Simulation summary

At the r²SCAN level, monoclinic Sm₃Co₂Ge₄ in C2/m, monoclinic shows a volume of the conventional unit cell (Z = 2) of 355.0 Å³.
According to r2SCAN+rVV10, triclinic SrSe₁₁O₂₃ in P1, triclinic has a unit-cell volume of 512.4 Å³ and a number of atoms in the cell of 35.
According to r²SCAN, SrBC2I in P21 has a unit cell volume of 394.4 Å³ and a number of formula units Z of 4.
At the r²SCAN level, monoclinic La₂Ni₂Ge in C2/c, monoclinic shows a unit-cell volume of 403.8 Å³, a number of formula units Z of 4 and a volume per atom of 20.19 Å³.
According to r²SCAN, monoclinic cadmium iodate in P2₁, monoclinic has a cell volume of 576.0 Å³ and a number of atoms in the cell of 36.
According to GGA-PBEsol, rhombohedral Ti₂PSe₂ in R-3m, rhombohedral has a cell volume V (hexagonal axes, Z = 3) of 275.7 Å³ and a volume per atom of 18.38 Å³.
At the GGA-PBEsol level, ZrVPd2Si4 in Pmmm shows a unit-cell volume (Z = 1) of 113.8 Å³ and a volume per atom of 14.22 Å³.
According to r²SCAN, tetragonal Ti₂ReC in P4/mmm, tetragonal has a volume of the conventional unit cell of 106.8 Å³ and a number of atoms in the cell of 8.
At the r2SCAN+rVV10 level, trigonal Nb₂Te₅ in P-3m1, trigonal shows a cell volume V (Z = 1) of 202.1 Å³.
According to EAM (force field), β-zirconium has a volume of the unit cell (2 atoms) of 45.21 Å³.
According to r2SCAN+U, triclinic Mg₈V₁₅AsO₃₁N in P1, triclinic has a unit-cell volume of 1198 Å³, a number of formula units Z of 2 and a volume per atom of 10.70 Å³.
According to r²SCAN, cubic Na₇NbO₆ in P2₁3, cubic has a unit cell volume (56 atoms) of 818.2 Å³ and a volume per atom of 14.61 Å³.
At the r²SCAN level, trigonal BiInF₆ in P3, trigonal shows a volume of the unit cell of 395.4 Å³ and a number of atoms in the cell of 24.
According to B3LYP, rock-salt uranium monoxide has a volume of the conventional unit cell of 127.1 Å³, a number of atoms in the cell of 8 and a volume per atom of 15.89 Å³.
At the r²SCAN level, TiAl3-type NbGa₃ shows a unit cell volume of 125.3 Å³ and a number of atoms in the cell of 8.
According to r²SCAN, trigonal La₃Hf₄N₃ in P-3, trigonal has a unit-cell volume of 1635 Å³ and a number of atoms in the cell of 80.
According to GGA-PBEsol, Ru2AgNiAl4 in P4mm has a unit cell volume (8 atoms) of 108.2 Å³.
At the GGA-PBEsol level, monoclinic Sr₄RhSbO₈ in C2/m, monoclinic shows a cell volume V (Z = 2) of 394.7 Å³.
At the r²SCAN level, monoclinic Gd₂OS₂ in P2₁/c, monoclinic shows a volume of the conventional unit cell (Z = 4) of 400.0 Å³ and a volume per atom of 20.00 Å³.
According to GGA-PBEsol, orthorhombic Nb₂Cu₃ in Immm, orthorhombic has a cell volume V of 139.1 Å³ and a number of formula units Z of 2.
According to r²SCAN, orthorhombic MgAg₂Ga₄ in Imm2, orthorhombic has a volume of the unit cell of 261.1 Å³ and a number of atoms in the cell of 14.
At the RPBE level, SnSiO4 in C2221 shows a unit cell volume (24 atoms) of 409.5 Å³.
According to r²SCAN, Ti10Mn8FeRu in I4/mmm (remark: doubtful) has a volume of the unit cell of 549.5 Å³ and a number of formula units Z of 2.
At the r²SCAN level, monoclinic Pt₃Cd₄ in C2/m, monoclinic shows a unit cell volume (Z = 2) of 285.2 Å³.
At the DFT-LDA level, BaCa2S3 in Immm shows a cell volume V of 300.5 Å³ and a number of formula units Z of 2.
According to MACE-MPA-0 (machine-learned potential), CuGaO2 in Pna21 has a unit-cell volume (Z = 4) of 198.5 Å³.
At the GGA-PBEsol level, rhombohedral AuBiTeSe in R3m, rhombohedral shows a unit-cell volume (hexagonal axes) of 305.1 Å³ and a number of formula units Z of 3.
According to GGA-PBEsol, rhombohedral MgSnSb₂ in R3m, rhombohedral has a unit cell volume (hexagonal axes, 12 atoms) of 411.7 Å³.
According to r²SCAN, monoclinic CoTi₂Se₄ in C2/m, monoclinic (remark: doubtful) has a volume of the unit cell of 267.5 Å³ and a number of formula units Z of 2.
According to vdW-DF2, PbClI in C2/m has a cell volume V of 490.5 Å³, a number of atoms in the cell of 12 and a volume per atom of 40.87 Å³.
At the GGA-PBEsol level, NaAs3O4Br2 in Amm2 shows a cell volume (20 atoms) of 311.5 Å³ and a volume per atom of 15.58 Å³.
At the MACE-MPA-0 (machine-learned potential) level, InAl3N3Sb in Cm shows a cell volume (Z = 2) of 265.6 Å³.